compound & symmetry & functional & result \\
\hline
Ga2InLa3 & P4/mmm, tetragonal & r²SCAN & field gradient Vzz (In) -0.93 ×10²¹ V/m²; field gradient's asymmetry (In) 0.00; quadrupole coupling size (In) 17.4 MHz; highest NQR line (In) 2.90 MHz; field gradient Vzz (Ga) 0.20 ×10²¹ V/m²; field gradient's asymmetry (Ga) 0.00 \\
BaSrSn6 & P-6m2 & r²SCAN & field gradient Vzz (Ba) 2.48 ×10²¹ V/m²; field gradient's asymmetry (Ba) 0.00; quadrupole coupling size (Ba) 14.2 MHz; highest NQR line (Ba) 7.08 MHz; field gradient Vzz (Sr) 1.34 ×10²¹ V/m²; field gradient's asymmetry (Sr) 0.00 \\
CdCON2H4Cl2 & P-1, triclinic & r²SCAN+rVV10 & field gradient Vzz (Cd) -2.19 ×10²¹ V/m²; field gradient's asymmetry (Cd) 0.78; field gradient Vzz (C) 2.78 ×10²¹ V/m²; field gradient's asymmetry (C) 0.17; field gradient Vzz (O) 12.9 ×10²¹ V/m²; field gradient's asymmetry (O) 0.50 \\
InRh5YAs2 & P4/mmm, tetragonal & r²SCAN & field gradient Vzz (As) 11.9 ×10²¹ V/m²; field gradient's asymmetry (As) 0.00; quadrupole coupling size (As) 89.5 MHz; highest NQR line (As) 44.8 MHz \\
BiSrBa & P4/nmm, tetragonal & r²SCAN+rVV10 & field gradient Vzz (Ba) -1.17 ×10²¹ V/m²; field gradient's asymmetry (Ba) 0.00; quadrupole coupling size (Ba) 6.70 MHz; highest NQR line (Ba) 3.35 MHz; field gradient Vzz (Sr) -3.63 ×10²¹ V/m²; field gradient's asymmetry (Sr) 0.00 \\
Hf2Mg3Sc2 & Cmmm, orthorhombic & r²SCAN & field gradient Vzz (Sc) -0.76 ×10²¹ V/m²; field gradient's asymmetry (Sc) 0.15; quadrupole coupling size (Sc) 4.03 MHz; highest NQR line (Sc) 0.861 MHz; field gradient Vzz (Hf) 10.5 ×10²¹ V/m²; field gradient's asymmetry (Hf) 0.25 \\
Co4YBaP4 & P4/mmm, tetragonal & r²SCAN & field gradient Vzz (Ba) -10.1 ×10²¹ V/m²; field gradient's asymmetry (Ba) 0.00; quadrupole coupling size (Ba) 57.5 MHz; highest NQR line (Ba) 28.8 MHz; field gradient Vzz (Y) -1.64 ×10²¹ V/m²; field gradient's asymmetry (Y) 0.00 \\
Zn2CuPt2CoTi2 & P-4m2, tetragonal & r²SCAN & field gradient Vzz (Ti) -0.54 ×10²¹ V/m²; field gradient's asymmetry (Ti) 0.74; quadrupole coupling size (Ti) 3.21 MHz; highest NQR line (Ti) 0.649 MHz; field gradient Vzz (Co) 0.08 ×10²¹ V/m²; field gradient's asymmetry (Co) 0.00 \\
Ir4CoSc5 & P4/mmm, tetragonal & r²SCAN & field gradient Vzz (Co) 1.65 ×10²¹ V/m²; field gradient's asymmetry (Co) 0.00; quadrupole coupling size (Co) 16.8 MHz; highest NQR line (Co) 3.59 MHz \\
UTl2I2Br4 & C2/m, monoclinic & r²SCAN+U & field gradient Vzz (Br) 5.12 ×10²¹ V/m²; field gradient's asymmetry (Br) 0.15; quadrupole coupling size (Br) 38.2 MHz; highest NQR line (Br) 19.2 MHz \\
InCoLa & C2/m, monoclinic & r²SCAN & field gradient Vzz (La) -7.26 ×10²¹ V/m²; field gradient's asymmetry (La) 0.76; quadrupole coupling size (La) 36.1 MHz; highest NQR line (La) 7.27 MHz; field gradient Vzz (Co) 5.73 ×10²¹ V/m²; field gradient's asymmetry (Co) 0.78 \\
AgSeO4 & P-1, triclinic & r²SCAN & field gradient Vzz (Se) -0.87 ×10²¹ V/m²; field gradient's asymmetry (Se) 0.66 \\